Al7As5Sb2 in R3m
functional: HSE06
length of lattice vector a: 4.117 Å
unit-cell edge length c: 70.67 Å
density: 3.875 g/cc
mean nearest-neighbor separation: 2.493 Å
shortest Al–neighbor distance in the first coordination shell: 2.462 Å
longest Al bond length in the first coordination shell: 2.658 Å

Ti2Ta2Ni2C(101) surface in I-4m2
functional: r2SCAN
r2SCAN-calculated energy of nondissociative adsorption of NH3: -1.23 eV

Sr2MnGaO5 in Ima2
functional: r2SCAN+U and HSE06
largest squared electromechanical coupling factor for thickness-shear vibration: 2.8 %
maximum e_31,f of a clamped film: 0.67 C/m²
maximum energy harvesting figure of merit: 3.5 GPa

Hf2PtP2 in P6_3/mmc
functional: r2SCAN
worst-axis resistivity scaling figure of merit ρ_0 × λ: 40.4 ×10⁻¹⁶ Ω m²

LaRhPdSb2 in P4/nmm
functional: r2SCAN
interband contribution to ε_2 at 0.5 eV: 44
interband contribution to ε_2 at 0.75 eV: 26
interband contribution to ε_2 at 1 eV: 24
interband contribution to ε_2 at 1.25 eV: 17
interband contribution to ε_2 at 1.5 eV: 14
interband contribution to ε_2 at 2 eV: 9.9

Be6TeO5 in P31m
functional: r2SCAN
ΔE_f: -2.15 eV/atom

Cr2AlSi3 in P4mm
functional: r2SCAN
Curie temperature (Tc): 181 K
magnetic transition temperature from mean-field theory (MFT): 307 K
Θ_CW: 295 K
magnon band width: 405 meV

Ca3InP3(100) surface in Pnma, top layer half a layer of P, then Ca, Ca, P, Ca, InP, InP, Ca, P, Ca, Ca and 2 P, from the bulk band edges
functional: HSE06
VBM depth below vacuum: 3.84 eV